First-principles data

* DyTl3Se3 (P21/m): r2SCAN meta-GGA (remark: 4f moments left out) magnetic moment per formula unit 0.00 μB
* Sc3MoO6 (R-3): r2SCAN meta-GGA magnetic moment per formula unit 0.00 μB